Simulation summary

MnF4 (space group I4_1md) by HSE06 -> calculated band gap 3.93 eV